alpha-KHF₂ / RPBE / highest phonon at Γ with LO-TO splitting: 1620 cm⁻¹
ErPO4 (I41/amd) / revPBE+D3 / highest phonon at Γ with LO-TO splitting: 1158 cm⁻¹
geikielite (TiMgO₃) (#148) / RPBE / highest phonon at Γ with LO-TO splitting: 765 cm⁻¹